orthorhombic Ba-Mg-Zn compound Ba2Mg5Zn5 [Pmmm, no. 47] was studied in r2SCAN, where its superconducting pairing gap equals 0.10 meV, its London penetration depth λ_L equals 53 nm, its superconducting coherence length equals 840 nm, its Sommerfeld constant γ including the electron-phonon factor (1 + λ) equals 22 mJ/(K² mol of formula units), its N(E_F) for both spins equals 0.53 per eV per atom and its plasma frequency equals 4.5 eV.

Within r2SCAN, Mg2Ga [P-62c] is found to have a superconducting pairing gap of 0.074 meV, a London penetration depth λ_L of 57 nm, a superconducting coherence length of 1300 nm, a Sommerfeld constant γ including the electron-phonon factor (1 + λ) of 3.0 mJ/(K² mol of formula units), a N(E_F) for both spins of 0.29 per eV per atom and a plasma frequency of 4.2 eV.

InTi4N2S [P-6m2] was studied in r2SCAN, where its superconducting pairing gap equals 0.13 meV, its London penetration depth λ_L equals 65 nm, its superconducting coherence length equals 420 nm, its Sommerfeld constant γ including the electron-phonon factor (1 + λ) equals 14 mJ/(K² mol of formula units), its N(E_F) for both spins equals 0.51 per eV per atom and its plasma frequency equals 3.6 eV.

Ti4GeN3 [P63/mmc] was studied in r2SCAN, where its superconducting pairing gap equals 0.56 meV, its relative width of the superconducting gap distribution equals 49 %, its London penetration depth λ_L equals 57 nm, its superconducting coherence length equals 100 nm, its Sommerfeld constant γ including the electron-phonon factor (1 + λ) equals 12 mJ/(K² mol of formula units) and its N(E_F) for both spins equals 0.43 per eV per atom.

HfPdGa [P-62c] was studied in PBEsol + spin-orbit coupling, where its superconducting pairing gap equals 0.099 meV, its London penetration depth λ_L equals 140 nm, its superconducting coherence length equals 330 nm, its Sommerfeld constant γ including the electron-phonon factor (1 + λ) equals 4.0 mJ/(K² mol of formula units), its N(E_F) for both spins equals 0.38 per eV per atom and its plasma frequency equals 1.8 eV.